DFT results

[r2SCANh] NaInTe2 (I4/mcm), on the r2SCAN+rVV10 structure: calculated band gap = 1.45 eV
[HSE06 hybrid DFT] SrNi4P2, (001) film, ~9 Å thick, indexed on the ordered crystal's axes, outermost Sr replaced by Ba (remark: doubtful: this k-mesh is coarse for a metal): vacuum work function = 3.16 eV
[r2SCAN meta-GGA] MnFe15 (Pm-3m, #221): unscreened Drude ħω_p = 4.13 eV, lowest plasmon frequency = 8.98 eV, negative of the ratio of the real to the imaginary part of the permittivity at 633 nm = 0.31, absorptance averaged over the solar spectrum in the opaque limit = 37 %, visible light transmittance of a 10 nm film = 24 %, ⟨ε_2^inter⟩ (800–2500 nm) = 44
[r2SCAN meta-GGA] BiMnSe3 (P21/m), (010) surface, 7.3 Å film (remark: doubtful: it includes the strain energy of another functional's geometry): surface energy γ = 0.32 J/m^2
[r2SCAN meta-GGA] LaAl2 (I41/amd): magnetization M = 0.00 Bohr magnetons per atom
[r2SCAN with HSE06 band edges] aluminium tantalate (C2/m, #12), vacancy on the Ta sublattice: zero-phonon energy for hole capture at a centre of charge -2 = 2.94 eV, relaxation energy E_rel (hole capture, initial charge -2) = 1.01 eV, mean phonon energy of the q → q + 1 hole-capture transition with q = -2 = 77 meV, Huang–Rhys factor S (lower bound, hole capture, q = -2) = 13.1, classical barrier for nonradiative hole capture in charge state -2 = 0.92 eV, luminescence peak if a centre of charge -2 captures a hole radiatively = 1.93 eV
[r2SCAN meta-GGA] Ba2Pd2Al (Fdd2): Im ε_inter at ħω = 0.5 eV = 43, Im ε_inter at ħω = 0.75 eV = 41, Im ε_inter at ħω = 1 eV = 34, Im ε_inter at ħω = 1.25 eV = 23, Im ε_inter at ħω = 1.5 eV = 21, Im ε_inter at ħω = 2 eV = 11
[r2SCAN+rVV10] Fm-3m RbF(100)/Pm-3m CsPbCl3(100) stack: ideal work of separation = 0.388 J/m^2, shortest film–substrate distance = 2.63 Å, interface dipole potential = -1.58 eV
[r2SCAN meta-GGA] rock-salt MgSe (Fm-3m), (311) surface, ending in half a plane of Mg over Se: calculated E_g,surf = 2.47 eV
[r2SCAN meta-GGA] kesterite-type copper zinc tin sulfide: average on-site force constant of Cu = 60 N/m, average on-site force constant of Zn = 104 N/m, average on-site force constant of Sn = 208 N/m, average on-site force constant of S = 147 N/m
[the study of doping limits (r2SCAN, against HSE06's band edges)] SnGe6Si (R3m): depth of the n-type pinning level below the bottom of the conduction band = -0.62 eV
[r2SCAN meta-GGA] K3GdF6 (P2_1/c, #14): magnetization M = 0.70 Bohr magnetons per atom
[HSE06 with spin–orbit coupling] zinc-blende GeSi (F-43m), electrons: maximum PF/τ at 300 K = 17 ×10¹⁰ W/(m K² s), maximum PF/τ at 600 K = 44 ×10¹⁰ W/(m K² s), maximum PF/τ at 900 K = 99 ×10¹⁰ W/(m K² s)
[OFR2] pyrite-type platinum diarsenide: a-axis lattice constant = 5.986 Å; vs observed: a = 5.92 Å (sperrylite, pyrite type)
[r2SCAN with spin–orbit coupling] K2NaAgSe2 (Ibam): valence-band spin splitting = 0.00 meV, valence-band spin-splitting strength α_v = 0.00 eV Å, conduction-band spin splitting = 0.00 meV, coefficient α of the linear-in-k spin splitting in the conduction band = 0.00 eV Å
[r2SCAN with spin–orbit coupling] Ba3Sb2P (P-62m, #189), holes (remark: The undoped crystal's own electrons and holes change the coefficient by 10 μV/K or more up to 10¹⁹ per cm³ at 600 K and up to 10²⁰ at 900 K, and the second set's often at heavier doping and lower temperature too. Those values, of which some even have their sign reversed, hang on the gap, and on giving electrons and holes the same relaxation time. r2SCAN usually makes a gap too narrow. HSE06 gives these bands a gap of 0.62 eV): Seebeck coefficient at 900 K and a carrier concentration of 1e+18 cm⁻³ = -269 uV/K, Seebeck coefficient at 900 K and a carrier concentration of 1e+19 cm⁻³ = -145 uV/K, Seebeck coefficient at 900 K and a carrier concentration of 1e+20 cm⁻³ = 194 uV/K, Seebeck coefficient at 900 K and a carrier concentration of 1e+21 cm⁻³ = 81 uV/K